Within PBEsol+DMFT, the (1 0 0) surface plane of Ni₂Pt₃Co (#12) (19.4 Å thick) is found to have a linear specific heat coefficient γ of 93.24 mJ/(mol K²).
SnHgSe (#156) was studied in DFT-PBEsol, where its frequency of the lowest Γ-point optical mode (negative values denote imaginary frequencies) equals 69.96 cm⁻¹, its coefficient of linear expansion at room temperature averaged over the three principal axes equals 25.13 10⁻⁶/K, its Grüneisen parameter at room temperature equals 1.292, its heat capacity at room temperature under constant pressure equals 75.96 J/(mol K) and its standard entropy at 298.15 K equals 159.72 J/(mol K).
Within DFT (r2SCAN), MgBaPF (#129) is found to have an isochoric heat capacity CV at T = 50 K of 22.0 J/(mol K), an isochoric heat capacity CV at T = 100 K of 53.2 J/(mol K), an isochoric heat capacity CV at T = 200 K of 82.4 J/(mol K), an isochoric heat capacity CV at T = 298 K of 91.2 J/(mol K), an isochoric heat capacity CV at T = 600 K of 97.6 J/(mol K) and an isochoric heat capacity CV at T = 1000 K of 98.8 J/(mol K).
Al₆Rh₅Fe (#71) was studied in DFT (r2SCAN), where its distance to the convex hull equals 2 meV atom⁻¹, its cohesive energy of the solid equals 5.46 eV per atom, its total DOS at the Fermi energy equals 0.18 per eV per atom, its unrenormalised electronic heat capacity coefficient equals 5.0 mJ/(mol K²) and its calculated density equals 7.85 g/cc.